First-principles data

compound & symmetry & method & absorption of a small sphere in water (400 to 700 nm) [μm²/μm³] & absorption of a small sphere in water (700 to 1350 nm) [μm²/μm³] \\
\hline
In2YF4 & I4/mmm, tetragonal & r2SCAN meta-GGA & 91 & 2.5 \\
In2CuNiLa & P4/nmm, tetragonal & r2SCAN meta-GGA & 24 & 6.6 \\
Ga2IrOsNb2Li2 & P-4m2, tetragonal & r2SCAN meta-GGA & 9.4 & 1.9 \\
TaVB2 & Amm2 & r2SCAN meta-GGA & 14 & 4.5 \\
InAu5Si & P4/mmm, tetragonal & r2SCAN meta-GGA & 20 & 3.2 \\
Pd2Mg2Sr & I4/mmm, tetragonal & r2SCAN meta-GGA & 29 & 4.8 \\
AlPd12Zr3 & P4/mmm, tetragonal & r2SCAN meta-GGA & 8.8 & 2.0 \\
PdNiLaAs2 & P4/nmm, tetragonal & r2SCAN meta-GGA & 16 & 7.6 \\
InPd4Sb12 & Im-3, cubic & r2SCAN+rVV10 & 12 & 4.8 \\
IrRuTi2 & P4/mmm, tetragonal & r2SCAN meta-GGA & 7.3 & 5.4 \\
Zn2Hf8C3N3 & P-3m1, trigonal & r2SCAN meta-GGA & 20 & 5.6 \\
Pd5SrAs3 & Cmcm, orthorhombic & r2SCAN meta-GGA & 23 & 5.8 \\
skutterudite Ru4PrAs12 & - & r2SCAN meta-GGA & 6.1 & 1.8 \\
Cr3V4 & R-3m, rhombohedral & r2SCAN meta-GGA & 9.4 & 3.9 \\
Hf3In2S6 & C2/m, monoclinic & r2SCAN meta-GGA & 11 & 12 \\
AlPdYb & Pnma, orthorhombic & r2SCAN meta-GGA & 21 & 4.9 \\